Crystal, Space group, Case, Functional, Remark, Net moment [μB/atom]
NiRh₆Co, I4/mmm, in the unit cell of CoRh₆Pt, DFT (PBEsol), doubtful, 0.2